Computed values

Cu4 S3 Tl1 (space group P4/mmm)
functional: DFT (r2SCAN)
field gradient Vzz (Tl): 0.80 ×10²¹ V/m²
field gradient's asymmetry (Tl): 0.00
field gradient Vzz (Cu): -3.75 ×10²¹ V/m²
field gradient's asymmetry (Cu): 0.21
quadrupole coupling size (Cu): 19.9 MHz
highest NQR line (Cu): 10.0 MHz

Ca1 Se6 Sn5 (space group C2/m), holes
functional: HSE06+SOC
highest power factor over relaxation time (300 K): 9.7 ×10¹⁰ W/(m K² s)
highest power factor over relaxation time (600 K): 31 ×10¹⁰ W/(m K² s)
highest power factor over relaxation time (900 K): 55 ×10¹⁰ W/(m K² s)

Ge1 Ir1 Mg1 Sc1 (space group F-43m)
functional: MACE-MPA-0 (machine-learned potential)
lowest optical phonon at the zone centre (negative if imaginary): 106.5 cm⁻¹

C12H8CuI2N2O4 (space group P21/c)
functional: r2SCAN+rVV10
energy above hull: 254 meV/atom
cohesive energy: 5.05 eV/atom
density: 2.46 g/cm³
formation energy with spin-orbit coupling: -0.244 eV/atom

Al2 Ge2 La5 (space group Cmce)
functional: DFT (r2SCAN)
mean interband ε2 from 800 to 2500 nm: 32

cinnabar-type HgTe
functional: r2SCAN+rVV10
hole mass (in the ab plane): 0.59 m_e
hole mass (along c): 1.4 m_e
lab value: HgTe (zincblende, F-43m): hole mass = 0.4 m_e, hole mass = 0.4 m_e (300 K)

TaSnSe2 (space group P-6m2)
functional: DFT (PBEsol)
theoretical band gap: 0.00 eV

PdF2-type MgF2
functional: DFT (r2SCAN)
lattice thermal conductivity in its best direction at 300 K by the Boltzmann equation in r2SCAN: 9.76 W/(m K)
rise in the lattice thermal conductivity in r2SCAN at 300 K with one isotope of each element: 1.0 %